ordered In0.25Al0.75P0.5Sb0.5 (space group Cm), +1% biaxial strain in the (001) plane
functional: DFT-HSE06
atomic volume: 26.1 Å3/atom

La4RhSn (space group P2_1/m)
functional: DFT-r2SCAN
DOS at EF: 0.69 per eV per atom

WMo2Re (space group Fm-3m)
functional: DFT-r2SCAN
bulk elastic modulus: 311 GPa

ScMgB (space group R-3m)
functional: DFT-r2SCAN
E_f: -0.45 eV per atom

Na2Li2BaBi2 (space group R-3m)
functional: HSE06+D3
atomic volume: 27.1 Å3/atom

SrCaCu(PO4)2 (space group Cm), double counting: fixed, bands: pbesol, kelvin: 600
functional: PBEsol+DMFT at 600 K with a fixed double counting
relative DMFT spectral weight of the magnetic ions at the poorer gap edge (taken as 0 for no gap or a gap set by a wide band): 33 %

AgCo(SO4)2 (space group P-1)
functional: r2SCAN+U
energy above the hull (EAH): 46 meV/atom
crystal density: 4.27 g cm⁻³

Ba2HgTe2F2 (space group P-4m2)
functional: r2SCAN+rVV10 shifted to the HSE06 gap
refractive index in the long-wavelength limit: 2.46
optical dielectric constant: 6.07
real refractive index (589 nm): 2.79
optical anisotropy Δn in the long-wavelength limit: 0.100
589 nm birefringence: 0.223
lowest photon energy with direct absorption coefficient α_dir ≥ 1 μm⁻¹: 1.98 eV